Task: estimate the r2SCAN result for Nb2RuB2 in P4/mnc.
Answer: D_calc 8.64 g/cm^3, decomposition energy (negative if stable) 32 meV per atom, cohesive energy (E_coh) 6.98 eV per atom and density of states at the Fermi energy 0.54 per eV per atom

Task: estimate the r2SCAN result for Ni3Pd11Sb2 in C2/m, monoclinic.
Answer: D_calc 11.15 g/cm^3, decomposition energy (negative if stable) 47 meV per atom and cohesive energy (E_coh) 4.20 eV per atom

Q: What does r2SCAN+rVV10 give for CrSeI in P-3m1?
A: The D_calc is 5.51 g/cm^3 and the cohesive energy (E_coh) is 3.33 eV per atom.

Q: What does r2SCAN give for ScMg5 in P3m1, trigonal?
A: The D_calc is 2.00 g/cm^3, the decomposition energy (negative if stable) is 28 meV per atom, the cohesive energy (E_coh) is 2.09 eV per atom and the density of states at the Fermi energy is 0.57 per eV per atom.

Q: What does r2SCAN give for SrSc3As3 in P2_1/m, monoclinic?
A: The D_calc is 4.31 g/cm^3, the decomposition energy (negative if stable) is 120 meV per atom, the cohesive energy (E_coh) is 4.51 eV per atom and the density of states at the Fermi energy is 0.48 per eV per atom.

Q: What does r2SCAN+rVV10 give for BaIn2Sb4 in Pnma, orthorhombic?
A: The D_calc is 6.22 g/cm^3, the decomposition energy (negative if stable) is 1 meV per atom and the cohesive energy (E_coh) is 3.17 eV per atom.
Measurements on it find a density of 6.327 g/cm³ (orthorhombic, calculated from lattice parameters).

Task: estimate the r2SCAN result for Cu2IrO5 in C2/c.
Answer: D_calc 8.02 g/cm^3, decomposition energy (negative if stable) 70 meV per atom, cohesive energy (E_coh) 4.33 eV per atom and density of states at the Fermi energy 0.41 per eV per atom

Q: What does r2SCAN give for spinel CuRh2Se4?
A: The D_calc is 7.11 g/cm^3, the decomposition energy (negative if stable) is -40 meV per atom, the cohesive energy (E_coh) is 4.04 eV per atom and the density of states at the Fermi energy is 0.75 per eV per atom.

Task: estimate the r2SCAN result for Sr2CaRuO6 in P2_1/c, monoclinic.
Answer: D_calc 5.03 g/cm^3

Task: estimate the revTPSS result for Ti2ZnN in P-3m1, trigonal.
Answer: D_calc 5.66 g/cm^3 and density of states at the Fermi energy 0.68 per eV per atom

Q: What does r2SCAN give for Sr16LaY7Ta8O48 in I4/m, tetragonal?
A: The D_calc is 6.37 g/cm^3, the decomposition energy (negative if stable) is 22 meV per atom and the cohesive energy (E_coh) is 6.69 eV per atom.

Q: What does r2SCAN+rVV10 give for Ag4Zn3 in I4/mmm?
A: The D_calc is 9.57 g/cm^3, the decomposition energy (negative if stable) is 19 meV per atom, the cohesive energy (E_coh) is 2.56 eV per atom and the density of states at the Fermi energy is 0.26 per eV per atom.

Task: estimate the r2SCAN result for Ni10PbSiAs2 in I4/mmm.
Answer: D_calc 9.271 g/cm^3, mean nearest-neighbor separation 2.393 angstrom, a 5.332 angstrom, unit-cell parameter c 12.25 angstrom, average distance between Pb and its 12 nearest neighbours 2.638 angstrom and average distance between Si and its 12 nearest neighbours 2.513 angstrom

Q: What does r2SCAN give for Nb7Fe6B8 in P6/m?
A: The D_calc is 7.78 g/cm^3, the decomposition energy (negative if stable) is 65 meV per atom, the cohesive energy (E_coh) is 6.37 eV per atom and the density of states at the Fermi energy is 0.31 per eV per atom.

Q: What does r2SCAN give for ScCoGe3 in Cmmm, orthorhombic?
A: The D_calc is 6.38 g/cm^3.

Q: What does r2SCAN give for Ba5PN5 in C2/m, monoclinic?
A: The D_calc is 4.96 g/cm^3.

Q: What does r2SCAN give for amorphous Ca52W27Ni11Hf10 (remark: a learned potential made the glass)?
A: The material density is 5.359 g/cm^3, the mean coordination number is 11.967, the average bond length is 3.368 angstrom and the ΔE_form is 0.267 eV per atom.

Task: estimate the r2SCAN+U result for TlCrAsO6 in C2, monoclinic.
Answer: D_calc 7.08 g/cm^3 and decomposition energy (negative if stable) 15 meV per atom

Task: estimate the r2SCAN result for TiSnO4 in P2/c, monoclinic.
Answer: D_calc 5.79 g/cm^3, decomposition energy (negative if stable) 21 meV per atom and cohesive energy (E_coh) 5.80 eV per atom

Task: estimate the r2SCAN result for Gd2VO2Se2 in C2/m, monoclinic.
Answer: D_calc 7.21 g/cm^3, decomposition energy (negative if stable) 39 meV per atom and cohesive energy (E_coh) 5.99 eV per atom

Task: estimate the r2SCAN result for Nd6IrO12 in R-3, rhombohedral.
Answer: D_calc 7.19 g/cm^3 and decomposition energy (negative if stable) -6 meV per atom

Task: estimate the HSE06 result for SrLa2Re4O12 in R3, rhombohedral.
Answer: D_calc 8.47 g/cm^3 and decomposition energy (negative if stable) 71 meV per atom

Task: estimate the r2SCAN result for Zn6Te5Se in I222, orthorhombic.
Answer: D_calc 6.139 g/cm^3, mean nearest-neighbor separation 2.617 angstrom, a 4.275 angstrom, unit-cell edge length b 7.310 angstrom, unit-cell parameter c 19.20 angstrom and average distance between Te and its 4 nearest neighbours 2.684 angstrom

Task: estimate the r2SCAN result for La4GeP2Se in Cmmm, orthorhombic.
Answer: D_calc 5.518 g/cm^3 and mean nearest-neighbor separation 3.049 angstrom

Task: estimate the r2SCAN result for amorphous Co45Fe36Y19 (remark: a learned potential made the glass).
Answer: material density 7.046 g/cm^3 and ΔE_form 0.032 eV per atom

Task: estimate the r2SCAN+rVV10 result for SrHgSn in P6_3/mmc, hexagonal.
Answer: D_calc 7.51 g/cm^3, decomposition energy (negative if stable) 20 meV per atom, cohesive energy (E_coh) 2.70 eV per atom and density of states at the Fermi energy 0.08 per eV per atom

Task: estimate the r2SCAN+rVV10 result for Mg2CdBe2Te5 in P21.
Answer: D_calc 4.72 g/cm^3, decomposition energy (negative if stable) 32 meV per atom and cohesive energy (E_coh) 3.19 eV per atom

Task: estimate the r2SCAN+U result for Sr2CuTaO6 in C2/m, monoclinic.
Answer: D_calc 7.02 g/cm^3 and decomposition energy (negative if stable) 25 meV per atom

Task: estimate the r2SCAN+rVV10 result for HfTiSe3 in C2/m, monoclinic.
Answer: D_calc 6.93 g/cm^3, decomposition energy (negative if stable) 13 meV per atom, cohesive energy (E_coh) 5.38 eV per atom and density of states at the Fermi energy 0.25 per eV per atom

Task: estimate the r2SCAN result for Pa2Sn4O9 in I4/m, tetragonal.
Answer: D_calc 6.49 g/cm^3, decomposition energy (negative if stable) 54 meV per atom and cohesive energy (E_coh) 5.91 eV per atom

Q: What does r2SCAN give for Hf5Tl2N3 in R-3m, rhombohedral?
A: The D_calc is 14.18 g/cm^3, the mean nearest-neighbor separation is 2.418 angstrom, the a is 3.222 angstrom, the unit-cell parameter c is 52.51 angstrom and the average distance from the Tl site to its 12 nearest neighbors is 3.156 angstrom.

Q: What does r2SCAN give for iron-cobalt-boron glass (55 at.% Fe, 34 at.% Co and 11 at.% B) (remark: a learned potential made the glass)?
A: The material density is 7.87 g/cm^3.